r²SCAN+U gives nickel manganese tin oxide (Ni$_{2}$MnSnO$_{6}$) in #146 an effective density of valence states at 300 K of 8.6e+20 per cm³, a distance to the next valence band of its spin of 0.06 eV and a distance to the valence top of the other spin of 0.10 eV.
r²SCAN+U and HSE06 predicts that La2NiCoO6 in R-3 has a static permittivity of 24.6.
r²SCAN+rVV10 predicts that Sb4Te3Se3 in Cm has a mean phonon frequency of 97 cm-1, a Debye temperature of the mean phonon frequency of 186 K, a widest phonon gap of 0 cm-1, a zero point energy of 18.1 meV/atom and an isochoric specific heat at 298 K of 0.221 J/(g K).
DFT (r2SCAN) gives Cu$_{3}$SbS$_{4}$ in #215 (+1.2% strain applied along the [111] axis) a lowest optical phonon at the zone centre (negative if imaginary) of 75.39 cm⁻¹.